Computed values

ScAu2Al4 (Pnma) was studied in DFT-r2SCAN, where its DOS(E_F) equals 0.26 per eV per atom.
Zr4CrBi2 (I4/mcm) was studied in DFT-r2SCAN, where its DOS(E_F) equals 0.18 per eV per atom.
PtBi4 (C2/c) was studied in r²SCAN+rVV10, where its DOS(E_F) equals 0.35 per eV per atom.
Within DFT-r2SCAN, Bi2ZnO6 (P4_2/mnm) is found to have a DOS(E_F) of 0.037 per eV per atom.
Mg2Zn3Al (R-3m) was studied in DFT-r2SCAN, where its DOS(E_F) equals 0.31 per eV per atom.
Dy2Ni2Sn (P4/mbm) was studied in DFT-r2SCAN, where its DOS(E_F) equals 0.55 per eV per atom.
Within DFT-r2SCAN, SrHfZrIr2 (I-4m2) is found to have a DOS(E_F) of 0.72 per eV per atom.
Within DFT-r2SCAN, AgAu5Si (P4/mmm) is found to have a DOS(E_F) of 0.31 per eV per atom.
Mn3Ga2Al (Cmmm) was studied in DFT-r2SCAN, where its DOS(E_F) equals 0.34 per eV per atom.
Within DFT-r2SCAN, AmPN3 (C222_1) is found to have a DOS(E_F) of 0.11 per eV per atom.
Within DFT-r2SCAN, Y11Ir5O28 (P1) is found to have a DOS(E_F) of 0.12 per eV per atom.
Within r²SCAN+rVV10, Ca2SbAs2 (P4/mbm) is found to have a DOS(E_F) of 0.27 per eV per atom.
Within DFT-r2SCAN, NbPd6Al (P4/mmm) is found to have a DOS(E_F) of 0.20 per eV per atom.
SrCa3Zn (Cm) was studied in DFT-r2SCAN, where its DOS(E_F) equals 0.71 per eV per atom.
Within DFT-r2SCAN, Nb2NiS5 (C2/m) is found to have a DOS(E_F) of 0.36 per eV per atom.
Within DFT-r2SCAN, Ca2Pd3CuGe4 (P-4m2) is found to have a DOS(E_F) of 0.44 per eV per atom.